compound & symmetry & measured & theory & remark & result \\
\hline
otavite (CdCO3) & R-3c & standard entropy 25.2 cal/(mol K) (298 K) & DFT-r2SCAN & - & phonon contribution to the entropy (T = 50 K) 9.0 J/(mol K); phonon contribution to the entropy (T = 100 K) 30.0 J/(mol K); phonon contribution to the entropy (T = 200 K) 68.0 J/(mol K); phonon contribution to the entropy (T = 298 K) 97.0 J/(mol K); phonon contribution to the entropy (T = 600 K) 161.5 J/(mol K); phonon contribution to the entropy (T = 1000 K) 218.0 J/(mol K) \\
LaMg$_{8}$Zn$_{4}$ & No. 139 & - & DFT-r2SCAN & - & energy above the ground-state hull 0.0 meV/atom; cohesive energy 1.98 eV atom⁻¹; D(E$_{F}$) 0.30 per eV per atom; unrenormalised electronic heat capacity coefficient 9.2 mJ/(mol K²); ρ 3.74 g cm⁻³ \\
ZrCo3 & R-3m & - & DFT-r2SCAN & - & energy above the ground-state hull 49 meV/atom; cohesive energy 5.13 eV atom⁻¹; D(E$_{F}$) 1.05 per eV per atom; unrenormalised electronic heat capacity coefficient 9.88 mJ/(mol K²); ρ 8.33 g cm⁻³ \\
MgHfNiRh & No. 216 & - & DFT-r2SCAN & - & energy above the ground-state hull 68 meV/atom; cohesive energy 5.12 eV atom⁻¹; D(E$_{F}$) 0.61 per eV per atom; unrenormalised electronic heat capacity coefficient 5.72 mJ/(mol K²); ρ 9.84 g cm⁻³; SOC-corrected formation energy -0.579 eV atom⁻¹ \\
CuBeCr$_{4}$Se$_{8}$ & No. 216 & - & DFT-r2SCAN & - & energy above the ground-state hull 9 meV/atom; cohesive energy 3.77 eV atom⁻¹; D(E$_{F}$) 0.40 per eV per atom; unrenormalised electronic heat capacity coefficient 13.2 mJ/(mol K²); ρ 5.52 g cm⁻³ \\
La2Rh5GaB2 & P4/mbm & - & DFT-r2SCAN & - & energy above the ground-state hull 101 meV/atom; cohesive energy 5.72 eV atom⁻¹; D(E$_{F}$) 0.35 per eV per atom; unrenormalised electronic heat capacity coefficient 8.3 mJ/(mol K²); ρ 9.65 g cm⁻³ \\
TiNi$_{4}$P$_{2}$ & No. 136 & - & r²SCAN, harmonic, at constant volume & - & r2SCAN harmonic phonon heat capacity at 298 K 154.0 J/(mol K) \\
Y$_{2}$SnTe$_{4}$ & No. 12 & - & r²SCAN+rVV10 & - & phonon contribution to the entropy (T = 50 K) 60.9 J/(mol K); phonon contribution to the entropy (T = 100 K) 145.6 J/(mol K); phonon contribution to the entropy (T = 200 K) 254.8 J/(mol K); phonon contribution to the entropy (T = 298 K) 322.0 J/(mol K); phonon contribution to the entropy (T = 600 K) 443.1 J/(mol K); phonon contribution to the entropy (T = 1000 K) 532.0 J/(mol K) \\
amorphous Ge$_{41}$Se$_{29}$Si$_{25}$S$_{5}$ & - & - & r²SCAN+rVV10 & a learned potential made the glass & vibrational entropy at 300 K 3.93 k_B per atom; ZPE 37.9 meV/atom \\
Na$_{2}$CrH$_{2}$F$_{8}$ & No. 12 & - & r²SCAN+U & - & C$_{V}$,m at 50 K 49 J/(mol K); C$_{V}$,m at 100 K 125 J/(mol K); C$_{V}$,m at 200 K 204 J/(mol K); C$_{V}$,m at 298 K 243 J/(mol K); C$_{V}$,m at 600 K 286 J/(mol K); C$_{V}$,m at 1000 K 303 J/(mol K) \\
TlSc2F7 & Cmmm & - & DFT-r2SCAN & - & C$_{V}$,m at 50 K 56 J/(mol K); C$_{V}$,m at 100 K 113 J/(mol K); C$_{V}$,m at 200 K 183 J/(mol K); C$_{V}$,m at 298 K 213 J/(mol K); C$_{V}$,m at 600 K 239 J/(mol K); C$_{V}$,m at 1000 K 246 J/(mol K) \\
amorphous W$_{55}$Mo$_{45}$ & - & - & DFT-r2SCAN & a learned potential made the glass; some cells are partly ordered & total DOS at the Fermi level 0.75 per eV per atom; bare Sommerfeld coefficient 2.2 ×10⁻⁴ k_B/K per atom \\